Calculated properties

crystal & space group & functional & r2SCAN SHC [ħ/e S/cm] & r2SCAN spin Hall conductivity with spin polarization parallel to the spin current [ħ/e S/cm] \\
\hline
cubic Rh$_{4}$Cd$_{3}$Pb & Im$\bar{3}$m & r2SCAN, intrinsic part, bands filled at 300 K & 386 & 0 \\